Compound & Symmetry & Case & Method & Band gap E$_g$ used in the calculation (HSE06 including spin–orbit interaction, overlap counted as negative) [eV] \\
\hline
Cu$_2$ZrSe$_2$S & C2/m & temperature: 600, bands: hse06, doping: 19 & r2SCAN's bands fitted to HSE06's (with spin-orbit coupling) & 1.15 \\